1. RbClO3 (R3m): RPBE (remark: it relaxed far from the starting structure) formation energy -0.6 eV per atom; vs observed: formation enthalpy = -404 kJ/mol (298 K)
2. MnGaGe (P4/nmm, no. 129), ε_biax = -2.4% in the (100) plane: r2SCAN+rVV10 net spin moment 0.9 Bohr magnetons per atom; vs observed: unstrained MnGaGe (Cu2Sb type, P4/nmm): saturation moment per atom = 0.553 μB
3. Y3Ag3Ga8 (Immm, no. 71), (011) slab: DFT-r2SCAN surface formation energy 1.1 J/m^2
4. K2Tl3InI6 (C2, no. 5): DFT-r2SCAN formation energy -1.1 eV per atom
5. Rb2PdI2Cl4 (I4/mmm): r2SCAN+rVV10 mean Bader charge on rubidium atoms 0.88 e, mean Bader charge on palladium atoms 0.68 e, mean Bader charge on iodine atoms -0.10 e, mean Bader charge on chlorine atoms -0.56 e
6. Ti2Te3 (R-3c, no. 167): r2SCAN+rVV10 ρλ product along the least favorable axis 134 ×10⁻¹⁶ Ω m², current spin polarisation P 86 %
7. Sc3RhGa3Sn2 (P-62m, no. 189): DFT-r2SCAN interband ε2 at 3 eV 20, interband ε2 at 5 eV 9.1
8. C17H15ClO5 (P-1): r2SCAN+rVV10 electron occupation of the 2p subshell per carbon atom 2.7, band center ε_2p − E_VBM of occupied C states -5.37 eV, electron occupation of the 1s subshell per hydrogen atom 0.7, band center ε_1s − E_VBM of occupied H states -5.76 eV, electron occupation of the 2p subshell per oxygen atom 4.3, band center ε_2p − E_VBM of occupied O states -4.27 eV
9. Ba2InBiP (P21/m, no. 11): r2SCAN+rVV10 optical dielectric constant (real part, 633 nm) 7.9, imaginary dielectric function ε2(633 nm) 7.5
10. cassiterite (tin dioxide), hydrogen at an interstitial site: DFT-HSE06 E(0/+) - E_VBM 2.82 eV, E_CBM - E(0/+) 0.03 eV
11. bromellite (beryllium oxide), calculated at 600 K: DFT-r2SCAN lattice thermal conductivity κL in the a direction 140 W/m·K, lattice thermal conductivity κl in the b direction 140 W/m·K, lattice part of the thermal conductivity along c 140 W/m·K
12. LaFeAl4Ge2 (R-3m, no. 166): DFT-r2SCAN volume per atom 19 Å3/atom
13. Ba5In4Ga (P4/mmm, no. 123): DFT-r2SCAN volume per atom 38 Å3/atom
14. rock salt titanium carbide (Fm-3m, no. 225), (100) slab: DFT-r2SCAN (remark: on (100), N next to Ti, H to C and Ti) energy barrier for NH3 dissociation from the molecularly adsorbed state (r²SCAN) 1.12 eV, r²SCAN barrier height Eb for dissociative chemisorption of gaseous NH3 0.40 eV, transition-state (TS) energy for NH3 splitting at the r2SCAN level 0.401 eV
15. CsNpCl6 (R-3m, no. 166): r2SCAN+U energy above hull (E_hull) 17 meV atom⁻¹, mass density 3.60 g cm⁻³
16. Zn4TeSe3 (P-43m, no. 215), iron-on-zinc substitution, in the growth environment that most promotes this defect: r2SCAN+rVV10 with HSE06 band edges defect formation enthalpy with the Fermi energy at midgap 0.37 eV